First-principles data

Compound, Space group, Theory, Result
Ti4Sc2Si3N3, C2/c, r2SCAN, electric field gradient Vzz at Sc 0.19 ×10²¹ V/m²; asymmetry parameter η of the Sc EFG tensor 0.71; Sc quadrupolar coupling constant CQ (absolute value) 1.01 MHz; highest-frequency Sc NQR line 0.204 MHz
CuNi, Pmmn, r2SCAN, electric field gradient Vzz at Ni -3.39 ×10²¹ V/m²; asymmetry parameter η of the Ni EFG tensor 0.20; Ni quadrupolar coupling constant CQ (absolute value) 13.3 MHz; highest-frequency Ni NQR line 6.67 MHz; electric field gradient Vzz at Cu -0.51 ×10²¹ V/m²; asymmetry parameter η of the Cu EFG tensor 0.64
WCuBa2O6, C2, r²SCAN+U, electric field gradient Vzz at Cu -19.2 ×10²¹ V/m²; asymmetry parameter η of the Cu EFG tensor 0.05; Cu quadrupolar coupling constant CQ (absolute value) 102 MHz; highest-frequency Cu NQR line 51.0 MHz
Zr2Mo4In3C3, C2/c, r2SCAN, electric field gradient Vzz at Zr 1.83 ×10²¹ V/m²; asymmetry parameter η of the Zr EFG tensor 0.83; Zr quadrupolar coupling constant CQ (absolute value) 7.78 MHz; highest-frequency Zr NQR line 2.12 MHz
ErPd3S4, Pm-3n, r2SCAN, electric field gradient Vzz at Er 0.00 ×10²¹ V/m²; electric field gradient Vzz at S -9.83 ×10²¹ V/m²; asymmetry parameter η of the S EFG tensor 0.00; S quadrupolar coupling constant CQ (absolute value) 16.5 MHz; highest-frequency S NQR line 8.25 MHz
RuNiSrB2, I-4m2, r2SCAN, electric field gradient Vzz at Sr -9.67 ×10²¹ V/m²; asymmetry parameter η of the Sr EFG tensor 0.00; Sr quadrupolar coupling constant CQ (absolute value) 71.3 MHz; highest-frequency Sr NQR line 11.9 MHz; electric field gradient Vzz at Ni 1.79 ×10²¹ V/m²; asymmetry parameter η of the Ni EFG tensor 0.00
Ti6O2N, Pnnm, r2SCAN, electric field gradient Vzz at O -0.55 ×10²¹ V/m²; asymmetry parameter η of the O EFG tensor 0.30; O quadrupolar coupling constant CQ (absolute value) 0.341 MHz; highest-frequency O NQR line 0.101 MHz; electric field gradient Vzz at N 0.33 ×10²¹ V/m²; asymmetry parameter η of the N EFG tensor 0.89
Al5InSrBa4, P-6m2, r2SCAN, electric field gradient Vzz at Sr -1.22 ×10²¹ V/m²; asymmetry parameter η of the Sr EFG tensor 0.00; Sr quadrupolar coupling constant CQ (absolute value) 8.96 MHz; highest-frequency Sr NQR line 1.49 MHz; electric field gradient Vzz at In 3.26 ×10²¹ V/m²; asymmetry parameter η of the In EFG tensor 0.00
C8H8N2O4S2, P2_1/c, r²SCAN+rVV10, electric field gradient Vzz at N -6.35 ×10²¹ V/m²; asymmetry parameter η of the N EFG tensor 0.15; N quadrupolar coupling constant CQ (absolute value) 3.14 MHz; highest-frequency N NQR line 2.47 MHz; electric field gradient Vzz at S -19.7 ×10²¹ V/m²; asymmetry parameter η of the S EFG tensor 0.86
Rh5Ru4, I4/mmm, r2SCAN, electric field gradient Vzz at Ru -0.23 ×10²¹ V/m²; asymmetry parameter η of the Ru EFG tensor 0.11; Ru quadrupolar coupling constant CQ (absolute value) 2.55 MHz; highest-frequency Ru NQR line 0.762 MHz
Pt2GdSi2, P4/nmm, r2SCAN, electric field gradient Vzz at Gd 4.80 ×10²¹ V/m²; asymmetry parameter η of the Gd EFG tensor 0.01; Gd quadrupolar coupling constant CQ (absolute value) 147 MHz; highest-frequency Gd NQR line 73.7 MHz
TlLaW2O8, C2/m, r2SCAN, electric field gradient Vzz at Tl -9.16 ×10²¹ V/m²; asymmetry parameter η of the Tl EFG tensor 0.39; electric field gradient Vzz at La 6.08 ×10²¹ V/m²; asymmetry parameter η of the La EFG tensor 0.93; La quadrupolar coupling constant CQ (absolute value) 30.3 MHz; highest-frequency La NQR line 5.89 MHz